First-principles data

DFT-r2SCAN run on intermetallic PdAu2Sn6 (C2/m), 119Sn Mössbauer spectrum finished: average isomer shift relative to CaSnO3 or SnO2 = 2.35 mm/s
DFT-r2SCAN run on intermetallic Sc6Fe2Sn (Immm), 119Sn Mössbauer spectrum finished: average isomer shift relative to CaSnO3 or SnO2 = 1.72 mm/s
DFT-r2SCAN run on intermetallic ScZrSn2 (P2/c), 119Sn Mössbauer spectrum finished: average isomer shift relative to CaSnO3 or SnO2 = 1.84 mm/s
DFT-r2SCAN run on InSn5 (P-1), 119Sn Mössbauer spectrum finished: average isomer shift relative to CaSnO3 or SnO2 = 2.55 mm/s
DFT-r2SCAN run on Eu5Sn3H (I4/mcm), 119Sn Mössbauer spectrum finished: average isomer shift relative to CaSnO3 or SnO2 = 1.87 mm/s
DFT-r2SCAN run on strontium calcium tin oxide (Sr3CaSn4O12) (Pm), 119Sn Mössbauer spectrum finished: average isomer shift relative to CaSnO3 or SnO2 = 0.06 mm/s
DFT-r2SCAN run on intermetallic Sr3Au4Sn4 (Immm), 119Sn Mössbauer spectrum finished: average isomer shift relative to CaSnO3 or SnO2 = 2.07 mm/s
r2SCAN+rVV10 run on CaSn4Te5 (Immm), 119Sn Mössbauer spectrum finished: average isomer shift relative to CaSnO3 or SnO2 = 3.57 mm/s
DFT-r2SCAN run on Ba2Pt4InSn3 (P-4m2), 119Sn Mössbauer spectrum finished: average isomer shift relative to CaSnO3 or SnO2 = 1.79 mm/s
r2SCAN+rVV10 run on rubidium tin sulfide (Rb4SnS4) (P-43n), 119Sn Mössbauer spectrum finished: average isomer shift relative to CaSnO3 or SnO2 = 1.25 mm/s
DFT-r2SCAN run on zirconium tin fluoride (ZrSn3F10) (Cmcm), 119Sn Mössbauer spectrum finished: average isomer shift relative to CaSnO3 or SnO2 = 4.23 mm/s
DFT-r2SCAN run on intermetallic La2YPd4Sn3 (P-4m2), 119Sn Mössbauer spectrum finished: average isomer shift relative to CaSnO3 or SnO2 = 1.67 mm/s